{"compound": "triclinic Ba6Al4(B6O13)(B6O14)(BO3)2", "space_group": "P-1", "method": "DFT-LDA", "cell volume V (Z = 2) [Å³]": 1363}
{"compound": "CsNaZnS2", "space_group": "C2/c", "method": "SOGGA", "unit cell volume [Å³]": 509.0, "number of atoms in the cell": 20}